Simulation summary

| compound | space group | method | result |
|---|---|---|---|
| LaAuO2 | R-3m | r2SCAN | size of the O NMR quadrupolar coupling C_Q 5.86 MHz; highest O NQR frequency 1.76 MHz |
| Ba2ThF8 | I4/mmm | r2SCAN | size of the Th NMR quadrupolar coupling C_Q 898 MHz; highest Th NQR frequency 269 MHz; electric field gradient (EFG) V_zz at fluorine nuclei 2.27 ×10²¹ V/m²; asymmetry parameter η of the F EFG tensor 0.72 |
| SrMgIn2 | Cmcm | r2SCAN | size of the Mg NMR quadrupolar coupling C_Q 0.655 MHz; highest Mg NQR frequency 0.184 MHz; electric field gradient (EFG) V_zz at indium nuclei 4.99 ×10²¹ V/m²; asymmetry parameter η of the In EFG tensor 0.89; size of the In NMR quadrupolar coupling C_Q 93.2 MHz; highest In NQR frequency 14.5 MHz |
| Cs2K3NiAs2 | P6_3/mmc, No. 194 | r2SCAN+rVV10 | size of the Ni NMR quadrupolar coupling C_Q 7.12 MHz; highest Ni NQR frequency 3.79 MHz; electric field gradient (EFG) V_zz at arsenic nuclei -7.48 ×10²¹ V/m²; asymmetry parameter η of the As EFG tensor 0.12; size of the As NMR quadrupolar coupling C_Q 56.2 MHz; highest As NQR frequency 28.2 MHz |
| BiMn2O2(AsO4) | Pnma, No. 62 | r2SCAN+U | size of the As NMR quadrupolar coupling C_Q 9.95 MHz; highest As NQR frequency 5.32 MHz |
| HfIrGa | Pnma, No. 62 | r2SCAN | size of the Ga NMR quadrupolar coupling C_Q 22.2 MHz; highest Ga NQR frequency 12.4 MHz |
| C6H14ClNO | P21 | r2SCAN+rVV10 | size of the N NMR quadrupolar coupling C_Q 1.18 MHz; highest N NQR frequency 1.16 MHz; electric field gradient (EFG) V_zz at chlorine nuclei -3.04 ×10²¹ V/m²; asymmetry parameter η of the Cl EFG tensor 0.08; size of the Cl NMR quadrupolar coupling C_Q 6.00 MHz; highest Cl NQR frequency 3.00 MHz |
| Zr2MoPt | P4/mmm, No. 123 | r2SCAN | size of the Mo NMR quadrupolar coupling C_Q 3.91 MHz; highest Mo NQR frequency 1.17 MHz |